Simulation summary

ScSCl (space group Pmmn, no. 59), nanosheet, 1-layer slab | HSE06+D3 | energy of cleavage: 0.2 J/m2
4Ha-TaSe2, nanosheet, layer count 2 | r²SCAN+D3(BJ) | energy of cleavage: 0.5 J/m2
ZrSe2 (zirconium selenide) (space group R-3m, no. 166), nanosheet, layer count 4 | r²SCAN+D3(BJ)-ATM | energy of cleavage: 0.3 J/m2
CdHgTe2 (cadmium mercury telluride) (space group P2_1/c, no. 14), nanosheet, 1-layer slab | rVV10 | energy of cleavage: 0.4 J/m2
rhombohedral As2Te3, nanosheet, 1-layer slab | DFT-LDA | energy of cleavage: 0.4 J/m2
PuBr3-type NdBr3, nanosheet, layer count 2 | r²SCAN+D3(BJ) (remark: doubtful: the reference from which the result counts may be unsound) | energy of cleavage: 0.2 J/m2
Ta2CrS5Se (space group Cm), sheet, 1 layer | r²SCAN+D3(BJ) | energy of cleavage: 0.4 J/m2
Ge2Bi2S5 (space group P-3m1), sheet, 1 layer | DFT-LDA | energy of cleavage: 0.3 J/m2
SiP (space group R-3m, no. 166), nanosheet, layer count 3 | rVV10 | energy of cleavage: 0.4 J/m2
Hf2SnSe6 (space group C2/m), sheet, 1 layer | rVV10 | energy of cleavage: 0.4 J/m2
WTaS3Se (space group Pm, no. 6), nanosheet, layer count 2 | rVV10 | energy of cleavage: 0.5 J/m2
HfTa2TiSe8 (hafnium tantalum titanium selenide) (space group Cm, no. 8), nanosheet, 1-layer slab | r²SCAN+D3(BJ) | energy of cleavage: 0.4 J/m2
Pt2HfS2Se4 (space group C2/m, no. 12), nanosheet, 1-layer slab | SevenNet-l3i5+D3(BJ) (machine-learned potential) | energy of cleavage: 0.6 J/m2
Bi2O2ClBr (space group P4mm, no. 99), nanosheet, 1-layer slab | r²SCAN+D3(BJ) | energy of cleavage: 0.4 J/m2
Ge3Te4 (space group R-3m, no. 166), nanosheet, layer count 2 | DFT-LDA (remark: doubtful) | energy of cleavage: 0.4 J/m2
TiHf3S4Se4 (space group Cm, no. 8), nanosheet, 1-layer slab | r²SCAN+rVV10 | energy of cleavage: 0.3 J/m2